DFT results

| Compound | Symmetry | Method | cv at 298 K [J g⁻¹ K⁻¹] |
|---|---|---|---|
| Nd2HfS5 | Pnma | r2SCAN | 0.292 |